crystal, space group, functional, compression modulus [GPa], observed
palladium monotelluride, P42/mmc, DFT-r2SCAN, 72, -
PdPtAg2 intermetallic, P63/mmc, DFT-r2SCAN, 162, -
silicon nitride imide, Cmc21, r2SCAN+rVV10, 112, -
C20H34N6NiO4, P-1, r2SCAN+rVV10, 16, -
HfIn6, Fm-3m, DFT-HSE06, 59, -
TmRu2, P63/mmc, DFT-r2SCAN, 187, -
Sr2BeSi2O7, P-421m, DFT-r2SCAN, 113, -
Sr2AlGeAs, P21/m, r2SCAN+rVV10, 37, -
Ti5CoRh4 intermetallic, P4/mmm, DFT-r2SCAN, 185, -
AgHgS (silver mercury sulfide), C2/m, DFT-r2SCAN, 27, -
TaMo2Se4S2, R3m, r2SCAN+rVV10, 53, -
Zr2NbMoC4, R3m, DFT-r2SCAN, 277, -
K2Te3, Pnma, r2SCAN+rVV10, 18, -
AgCd2InSe2S2, Fmm2, DFT-PBEsol, 57, -
MgNiCuSn intermetallic, F-43m, DFT-PBEsol, 112, -
WMo3 intermetallic, Fm-3m, DFT-r2SCAN, 285, -
Ba2CoAgN2 (barium cobalt silver nitride), Pmmm, MACE-MPA-0 (machine-learned potential), 55, -
elemental antimony, C2/m, r2SCAN+D3(BJ), 38, Sb (R-3m): bulk modulus 38.3 GPa (measurement temperature between 1 and 300 K)
La8Rh5Ag intermetallic, I-4, DFT-r2SCAN, 57, -
Sn2SiGe4C, Cm, PET-MAD-S 1.6 (machine-learned potential), 76, -
La3CuO6 (lanthanum copper oxide), P2/m, r2SCAN+U, 128, -
Ca2Zn3Ga4Al intermetallic, P-4m2, DFT-r2SCAN, 67, -
La2CuAu4Al3 intermetallic, P-4m2, DFT-r2SCAN, 102, -
Na2BrCl, R-3m, r2SCAN+rVV10, 27, -